{"formula": "Gd2AsIBr", "sg": "P3m1", "xc": "HSE06", "calculated band gap [eV]": 0.00}
{"formula": "LiNbO3-type FeScO3", "sg": "R3c", "xc": "r²SCAN+U", "calculated non-polar reference's band gap [eV]": 2.79}
{"formula": "BaCu6As4", "sg": "I4/mmm", "xc": "r2SCAN", "colour CIELAB (L*)": 63, "colour CIELAB (a*)": 38, "colour CIELAB (b*)": 19, "colour CIELAB (C*)": 42}
{"formula": "Hf3Ru4Zn", "sg": "P4/mmm", "xc": "r2SCAN", "bulk modulus [GPa]": 207}
{"formula": "monoclinic LiYO2", "case": "hole transport", "xc": "HSE06+SOC", "highest power factor over relaxation time (300 K) [×10¹⁰ W/(m K² s)]": 39, "highest power factor over relaxation time (600 K) [×10¹⁰ W/(m K² s)]": 50, "highest power factor over relaxation time (900 K) [×10¹⁰ W/(m K² s)]": 51}
{"formula": "RbCeRuH6", "sg": "F-43m", "xc": "r2SCAN", "energy above hull [meV/atom]": 24, "cohesive energy [eV/atom]": 3.21, "density [g/cm³]": 4.94}
{"formula": "CaGeO3 wollastonite", "sg": "P-1", "case": "at 300 K", "xc": "r2SCAN", "frequency below which heat is carried in 100 nm grains (50%) [cm-1]": 56, "frequency below which heat is carried in 100 nm grains (90%) [cm-1]": 202}
{"formula": "Ti2RhPtGa2", "sg": "P-6m2", "xc": "r2SCAN", "net magnetic moment [μB/atom]": 0.00}